Task: estimate the r²SCAN result for Co₃RuSb₁₂ (No. 148).
Answer: ΔH_f -0.14 eV per atom

Task: estimate the r²SCAN result for Ca₂Pd₄Sn₃Ge (No. 115).
Answer: volume-normalized absorption cross section of a small nanosphere in water (400–700 nm) 38 μm²/μm³ and volume-normalized absorption cross section of a small nanosphere in water (700–1350 nm) 3.4 μm²/μm³

Q: What does r²SCAN give for Ti₃Rh₂IrGa₃ (No. 189)?
A: The magnetic moment per atom is 0.00 μB per atom.

Q: What does r²SCAN give for a (001) slab of Sc₂Se₃ (scandium(III) selenide) (No. 70)?
A: The E_surf is 0.48 J/m2.

Q: What does r²SCAN give for YMg₅Ir₂ (No. 71)?
A: The avg. Bader charge (Y) is 1.72 e, the avg. Bader charge (Mg) is 1.36 e and the avg. Bader charge (Ir) is -4.25 e.

Task: estimate the RPBE result for the (100) RaMo₆O₁₂ surface (No. 87).
Answer: adsorption energy of atomic hydrogen at the GGA-RPBE level -0.17 eV

Task: estimate the r²SCAN result for La6Rh2IrN (R3).
Answer: interband ε_2 at 0.5 eV 63, interband ε_2 at 0.75 eV 41, interband ε_2 at 1 eV 28, interband ε_2 at 1.25 eV 20, interband ε_2 at 1.5 eV 18 and interband ε_2 at 2 eV 15

Task: estimate the r²SCAN result for Ti-vacancy-assisted migration of Ti-site Zr in TiO₂ (titania) (No. 141) (anatase, q = -4) (remark: The r2SCAN search in 96 sites also met a path whose top is at only about 2.0 eV).
Answer: E_m (3D) 2.53 eV and highest saddle-point energy for solute jumps 2.53 eV

Q: What does r2SCAN+rVV10 give for K₈Sb₂Po (No. 71)?
A: The ΔH_f is -0.69 eV per atom.

Q: What does PBEsol give for TaNbCu3Al3 (P4mm)?
A: The ΔH_f is -0.06 eV per atom.

Task: estimate the r2SCAN with spin–orbit coupling result for Ga2GeSe (I-42d) (remark: The undoped crystal's own electrons and holes change the coefficient by 10 μV/K or more up to 10¹⁸ per cm³ at 900 K, and the second set's often at heavier doping and lower temperature too. Those values hang on the gap, and on giving electrons and holes the same relaxation time. r2SCAN usually makes a gap too narrow. HSE06 gives these bands a gap of 1.14 eV).
Answer: thermoelectric power of the undoped crystal parallel to the a axis at 600 K -477 uV/K, thermoelectric power of the undoped crystal parallel to the a axis at 900 K -313 uV/K, thermopower S (undoped, c direction, 600 K) -482 uV/K and thermopower S (undoped, c direction, 900 K) -321 uV/K

Q: What does r2SCAN+rVV10 give for KNiPS₄ (No. 136)?
A: The energy above the convex hull is 19 meV/atom, the cohesive energy E_c is 3.81 eV per atom and the mass density is 2.38 g/cm3.